Calculated properties

In2PAs (#156), (0001) biaxial strain, ε = +2.4% / PBEsol / minimum optical phonon frequency ω_min at the Γ point (imaginary modes negative): 36.55 cm^-1
Pt2Co3 (#166) / r2SCAN / minimum optical phonon frequency ω_min at the Γ point (imaginary modes negative): 54.52 cm^-1
dicalcium cuprate (Ca2CuO3) (#71) / HSEsol / minimum optical phonon frequency ω_min at the Γ point (imaginary modes negative): 166.3 cm^-1
Cs2AuBr (#123), at the lattice parameters of Cs2AuCl / SevenNet-l3i5 (machine-learned potential) / minimum optical phonon frequency ω_min at the Γ point (imaginary modes negative): 35.30 cm^-1